Simulation summary

r2SCAN+U shifted to the HSE06 gap predicts that Y2W2O7 (C2/m) has a refractive index n (λ → ∞) of 2.35, a high-frequency dielectric constant of 5.50, a real part of the complex refractive index at 589 nm of 2.19, an optical anisotropy Δn in the long-wavelength limit of 0.059, a birefringence at 589 nm of 0.292 and an energy at which direct absorption first reaches 1 per micrometre of 1.19 eV.

r2SCAN+rVV10 shifted to the HSE06 gap gives PmAcS3 (Pnma) a refractive index n (λ → ∞) of 2.52, a high-frequency dielectric constant of 6.36, a real part of the complex refractive index at 589 nm of 2.69, an optical anisotropy Δn in the long-wavelength limit of 0.034, a birefringence at 589 nm of 0.047 and an energy at which direct absorption first reaches 1 per micrometre of 2.67 eV.

r2SCAN+U shifted to the HSE06 gap gives Na2Fe3(PO4)3 (C2/c) a refractive index n (λ → ∞) of 2.06, a high-frequency dielectric constant of 4.23, a real part of the complex refractive index at 589 nm of 1.61, an optical anisotropy Δn in the long-wavelength limit of 0.478, a birefringence at 589 nm of 0.306 and an energy at which direct absorption first reaches 1 per micrometre of 1.10 eV.

r2SCAN+rVV10 shifted to the HSE06 gap gives HgBrF5 (C2/c, no. 15) a refractive index n (λ → ∞) of 1.86, a high-frequency dielectric constant of 3.44, a real part of the complex refractive index at 589 nm of 1.90, an optical anisotropy Δn in the long-wavelength limit of 0.426, a birefringence at 589 nm of 0.460 and an Abbe no. of 29.

r2SCAN shifted to the HSE06 gap gives La(SeO3)2 (P21/c) a refractive index n (λ → ∞) of 2.16, a high-frequency dielectric constant of 4.67, an optical anisotropy Δn in the long-wavelength limit of 0.472, a birefringence at 589 nm of 1.674, an energy at which direct absorption first reaches 1 per micrometre of 1.57 eV and a calculated optical absorption onset relative to Eg of 0.04 eV.

r2SCAN shifted to the HSE06 gap gives barium thorium tungsten nitride (BaThWN4) (P21/m, no. 11) a refractive index n (λ → ∞) of 2.36, a high-frequency dielectric constant of 5.59, a real part of the complex refractive index at 589 nm of 2.48, an optical anisotropy Δn in the long-wavelength limit of 0.159, a birefringence at 589 nm of 0.192 and an Abbe no. of 16.

r2SCAN+rVV10 shifted to the HSE06 gap gives Ba2OI2 (Ibam) a refractive index n (λ → ∞) of 1.93, a high-frequency dielectric constant of 3.72, a real part of the complex refractive index at 589 nm of 1.98, an optical anisotropy Δn in the long-wavelength limit of 0.020, a birefringence at 589 nm of 0.021 and an Abbe no. of 28.

r2SCAN shifted to the HSE06 gap predicts that Rb2Mg2O3 (P21/c) has a refractive index n (λ → ∞) of 1.70, a high-frequency dielectric constant of 2.89, a real part of the complex refractive index at 589 nm of 1.72, an optical anisotropy Δn in the long-wavelength limit of 0.026, a birefringence at 589 nm of 0.029 and an Abbe no. of 41.

r2SCAN+U shifted to the HSE06 gap gives copper manganese oxide (CuMn2O4) (Imma, no. 74) a refractive index n (λ → ∞) of 2.53, a high-frequency dielectric constant of 6.42, a real part of the complex refractive index at 589 nm of 3.05, an optical anisotropy Δn in the long-wavelength limit of 0.036, a birefringence at 589 nm of 0.423 and an energy at which direct absorption first reaches 1 per micrometre of 2.04 eV.

r2SCAN shifted to the HSE06 gap gives AcH2F (P63/mmc, no. 194) a refractive index n (λ → ∞) of 1.96, a high-frequency dielectric constant of 3.86, a real part of the complex refractive index at 589 nm of 2.03, an optical anisotropy Δn in the long-wavelength limit of 0.128, a birefringence at 589 nm of 0.155 and an Abbe no. of 21.

r2SCAN+U shifted to the HSE06 gap gives yttrium nickel aluminum oxide (Y2NiAlO6) (P21/c, no. 14) a refractive index n (λ → ∞) of 2.18, a high-frequency dielectric constant of 4.77, a real part of the complex refractive index at 589 nm of 2.35, an optical anisotropy Δn in the long-wavelength limit of 0.171, a birefringence at 589 nm of 0.231 and an energy at which direct absorption first reaches 1 per micrometre of 2.45 eV.

r2SCAN+rVV10 shifted to the HSE06 gap gives rubidium promethium scandium telluride (Rb3Pm2ScTe6) (C2/m, no. 12) a refractive index n (λ → ∞) of 2.53, a high-frequency dielectric constant of 6.39, a real part of the complex refractive index at 589 nm of 2.92, an optical anisotropy Δn in the long-wavelength limit of 0.192, a birefringence at 589 nm of 0.402 and an energy at which direct absorption first reaches 1 per micrometre of 2.48 eV.

r2SCAN+U shifted to the HSE06 gap predicts that barium uranium oxide (Ba3U4O12) (C2/m, no. 12) has a refractive index n (λ → ∞) of 2.06, a high-frequency dielectric constant of 4.25, a real part of the complex refractive index at 589 nm of 2.20, an optical anisotropy Δn in the long-wavelength limit of 0.070, a birefringence at 589 nm of 0.206 and an energy at which direct absorption first reaches 1 per micrometre of 2.34 eV.

r2SCAN+rVV10 shifted to the HSE06 gap predicts that cesium cerium protactinium sulfide (Cs2Ce2PaS6) (C2/m, no. 12) has a refractive index n (λ → ∞) of 2.09, a high-frequency dielectric constant of 4.36, a real part of the complex refractive index at 589 nm of 2.19, an optical anisotropy Δn in the long-wavelength limit of 0.167, a birefringence at 589 nm of 0.222 and an energy at which direct absorption first reaches 1 per micrometre of 1.98 eV.

r2SCAN shifted to the HSE06 gap gives lithium manganese uranium selenide (Li3Mn2USe6) (C2/m, no. 12) a refractive index n (λ → ∞) of 2.86, a high-frequency dielectric constant of 8.20, a real part of the complex refractive index at 589 nm of 2.39, an optical anisotropy Δn in the long-wavelength limit of 0.258, a birefringence at 589 nm of 0.120 and an energy at which direct absorption first reaches 1 per micrometre of 1.32 eV.

r2SCAN+rVV10 shifted to the HSE06 gap predicts that CrRbP2SeS6 (C2, no. 5) has a refractive index n (λ → ∞) of 2.29, a high-frequency dielectric constant of 5.25, a real part of the complex refractive index at 589 nm of 2.42, an optical anisotropy Δn in the long-wavelength limit of 0.219, a birefringence at 589 nm of 0.284 and an Abbe no. of 13.